Simulation summary

PtNi₅ [P6̄m2, no. 187] by hybrid DFT (HSE06) (remark: doubtful: the cell isn't fully relaxed) -> volume of the conventional unit cell (Z = 1) 74.16 Å³
SrCuScF6 [C2/m] by DFT (r2SCAN) -> volume of the conventional unit cell (36 atoms) 607.7 Å³